## D019 MoCo3, under uniaxial strain of -1% in the [1-100] direction
PBEsol results
mean transverse strain: 0.271 %

## PbPo (#225)
HSE12s results
calculated band gap: 0.62 eV